Compound, Symmetry, Method, Remark, Result
C12H8BrClN2O4, P-1, r2SCAN+rVV10, -, unit cell volume 629.4 Å³; number of formula units Z 2; volume per atom 11.24 Å³
Ti2Nb3N5, I4/mmm, PW91, -, unit cell volume (Z = 2) 210.6 Å³; volume per atom 10.53 Å³
Cd3ZnMgO5, Cm, DFT-PBEsol, -, unit cell volume (20 atoms) 286.4 Å³
HfLi2Rb2S4, C2/m, DFT (r2SCAN), -, unit cell volume (18 atoms) 407.2 Å³; volume per atom 22.62 Å³
CuHfGeSi, P4/nmm, DFT (r2SCAN), -, unit cell volume (8 atoms) 124.6 Å³
LuYSi2O7, C2, PET-OMAD-S (machine-learned potential), -, unit cell volume (Z = 2) 282.2 Å³
Lu8B18O27Cl24, R3, r2SCAN+rVV10, -, unit cell volume (hexagonal axes) 4114 Å³; number of formula units Z 3; volume per atom 17.81 Å³
CoRh, P3m1, DFT-PBE, not the ground state, unit cell volume (Z = 2) 50.74 Å³; volume per atom 12.69 Å³